First-principles data

Crystal, Space group, Method, EFG V_zz (La) [×10²¹ V/m²], Lanthanum electric field gradient (EFG) asymmetry parameter, La quadrupolar coupling constant C_Q (absolute value) [MHz], Highest La NQR frequency [MHz], EFG V_zz (Ge) [×10²¹ V/m²], Germanium electric field gradient (EFG) asymmetry parameter
As3GeLa2Ni4, P-4m2, r2SCAN meta-GGA, -2.91, 0.59, 14.5, 2.99, -12.8, 0.00